Computed values

When Zr2TiVN4 [R3m, rhombohedral] is calculated with PET-OMAD-S (machine-learned potential), the cell volume (hexagonal axes) is 247.2 Å³, the number of atoms in the cell is 24 and the volume per atom is 10.30 Å³.
When NiCo3Si8 [Cmmm, orthorhombic] is calculated with r2SCAN, the cell volume is 301.4 Å³, the number of formula units Z is 2 and the volume per atom is 12.56 Å³.
We ran r2SCAN on TaNb3Se2 [P4mm, tetragonal] and found that its unit-cell volume is 117.1 Å³, its number of atoms in the cell is 6 and its volume per atom is 19.52 Å³.
We ran PBEsol on Ca3AuIn3Ge2 [P-62m, hexagonal] and found that its cell volume (9 atoms) is 206.5 Å³.
When Al3InN4 [Cm, monoclinic] is calculated with PBE, the volume of the conventional unit cell is 190.6 Å³ and the number of formula units Z is 2.
When Ca2Al3Zr14N19 [P3m1] is calculated with r2SCAN, the cell volume V is 459.4 Å³ and the number of formula units Z is 1.
When Mg3TeSe2 [R3m, rhombohedral] is calculated with HSEsol, the volume of the conventional unit cell (hexagonal axes, Z = 3) is 505.8 Å³.
We ran r²SCAN+rVV10 on CrZn12 [Im-3, cubic] (remark: not the ground state) and found that its unit cell volume is 382.9 Å³ and its number of formula units Z is 2.
We ran r2SCAN on AuInSTe [Cm, monoclinic] and found that its cell volume is 235.9 Å³ and its number of atoms in the cell is 8.
We ran r2SCAN on SrMg3In9 [C2/m] and found that its volume of the conventional unit cell is 670.8 Å³ and its number of atoms in the cell is 26.
We ran PBEsol on Li2TlGaSe4 [I-42m, tetragonal] and found that its unit cell volume is 397.1 Å³, its number of formula units Z is 2 and its volume per atom is 24.82 Å³.
We ran LDA on Mg2TaSe3 [P-3m1, trigonal] and found that its unit cell volume is 114.0 Å³ and its number of formula units Z is 1.
We ran MACE-MPA-0 (machine-learned potential) on MnSi [F-43m, cubic] and found that its volume of the unit cell (8 atoms) is 150.7 Å³.
We ran HSE06 on TlAgSc2Te4 [Cmcm, orthorhombic] and found that its cell volume (Z = 4) is 942.7 Å³.
When Lu7GaW8O32 [C2] is calculated with r²SCAN+U, the conventional cell volume is 1127 Å³, the number of atoms in the cell is 96 and the volume per atom is 11.74 Å³.
We ran r2SCAN on Na2AgP [Cmcm, orthorhombic] and found that its unit cell volume (16 atoms) is 343.4 Å³.